Calculated properties

Calculations on a Pt₃Ge₂(001)/Bi₂OS₂(001) stack with r2SCAN+rVV10 yield a shortest distance across of 2.32 Å.
With r2SCAN+rVV10, we obtain for an A15 W(111)/Mg₂Sn(111) stack a shortest distance across of 2.66 Å and an interface dipole of 1.05 eV.
Calculations on a VP(101̄0)/Sr₂NBr(101̄1) stack with r2SCAN+rVV10 yield a shortest distance across of 2.72 Å and an interface dipole of 1.64 eV.
Calculations on a ZnSiAs₂(100)/MgGeP₂(100) stack, coincidence cell 2 with r2SCAN+rVV10 yield a shortest distance across of 2.32 Å.
Calculations on a HfN(100)/HfO₂(010) [Pbca] stack with r2SCAN+rVV10 yield a shortest distance across of 2.06 Å and an interface dipole of -1.59 eV.
Calculations on P63/mmc Sr(0001) on F-43m BAs(110) with r2SCAN+rVV10 yield a shortest distance across of 2.72 Å and an interface dipole of -2.25 eV.
With r2SCAN+rVV10, we obtain for a Ti₂O(0001)/Ge₂Sb₂Te₅(0001) stack a shortest distance across of 2.69 Å and an interface dipole of 0.64 eV.
With r2SCAN+rVV10, we obtain for a hexagonal C(0001)/BiPO₄(101̄0) stack a shortest distance across of 2.75 Å.
With r2SCAN+rVV10, we obtain for a TiC(100)/SrTiO₃(100) stack a shortest distance across of 2.04 Å and an interface dipole of 0.264 eV.
Calculations on a ScPt(110)/CaGeN₂(001) stack with r2SCAN+rVV10 yield a shortest distance across of 1.97 Å and an interface dipole of 0.77 eV.
With r2SCAN+rVV10, we obtain for a TaN(112̄0) [P6̄2m]/CaSe(100) stack a shortest distance across of 2.84 Å.
Calculations on a TbHg(100)/MgAs₄(100) stack with r2SCAN+rVV10 yield a shortest distance across of 2.73 Å and an interface dipole of -0.734 eV.
With r2SCAN+rVV10, we obtain for a PrMg₂(111)/InSe(0001) [P6₃/mmc] stack a shortest distance across of 2.52 Å and an interface dipole of -1.81 eV.
With r2SCAN+rVV10, we obtain for I41/amd Sn(100) on P-3m1 ZrSe2(0001) a shortest distance across of 3.18 Å and an interface dipole of -1.10 eV.
With r2SCAN+rVV10, we obtain for a LaCd(110)/tetragonal PbTiO₃(100) stack a shortest distance across of 2.40 Å and an interface dipole of -0.22 eV.
With r2SCAN+rVV10, we obtain for a TaS₂(0001)/HfSe₂(0001) stack a shortest distance across of 3.39 Å and an interface dipole of 0.272 eV.
Calculations on a ScSi(001)/NaHF₂(011̄2) stack with r2SCAN+rVV10 yield a shortest distance across of 2.17 Å and an interface dipole of 2.15 eV.
With r2SCAN+rVV10, we obtain for P-6m2 WN(0001) on I-42d CuGaSe2(103) a shortest distance across of 2.51 Å and an interface dipole of 0.0520 eV.
With r2SCAN+rVV10, we obtain for a VB(010)/cubic GaN(110) stack a shortest distance across of 1.85 Å and an interface dipole of -0.71 eV.
Calculations on a Cu(100)/CsPbF₃(100) stack with r2SCAN+rVV10 yield a shortest distance across of 2.67 Å and an interface dipole of 0.94 eV.
Calculations on P-6m2 WN(10-10) on I-4 ZnAl2Te4(100) with r2SCAN+rVV10 yield a shortest distance across of 3.34 Å and an interface dipole of 0.67 eV.
With r2SCAN+rVV10, we obtain for a ScAl₃(100)/BP(100) stack a shortest distance across of 2.02 Å.
Calculations on Pm-3m ZrRh3(110) on Pbam Bi2Al4O9(010) with r2SCAN+rVV10 yield a shortest distance across of 2.04 Å and an interface dipole of 0.13 eV.
With r2SCAN+rVV10, we obtain for P42/n Hf3Ge(100) on Pbcn Rh2O3(100) a shortest distance across of 1.95 Å and an interface dipole of -1.02 eV.